DFT results

Compound, Symmetry, System, experiment, Theory, Formation energy [eV per atom]
Al1 C1 Ta1 Zr1, P63mc, -, -, revTPSS, -0.70
Ag1 B1 O4 Si1, R3c, -, -, HSE, -2.11
3R-zirconium dichloride, -, -, ZrCl2 (phase not stated): formation enthalpy = -502 kJ/mol (298.15 K), rVV10, -1.86
BeCu2SiSe4, Amm2, -, -, GGA-PBEsol, -0.35
Ni1 O24 P6 V5, P1, -, -, r2SCAN+U, -2.42
Ba1 Cs2 Ge2 Te4, C2/m, -, -, r²SCAN, -0.94
Hf1 Mg1 N2, Pnma, -, -, r²SCAN, -1.63
Nb1 W3, Immm, -, -, LAK, -0.02
ScInSi2O7, C2/m, random solid solution, -, r²SCAN, -2.97
Ir1 Rh6 Sc1, Fm-3m, -, -, PET-MAD-S 1.6 (machine-learned potential), -0.39
Cu2 Rb1 S4 V1, Ama2, -, -, r²SCAN, -0.99
C12H8ClNO2S2, P-1, -, -, r2SCAN+rVV10, -0.02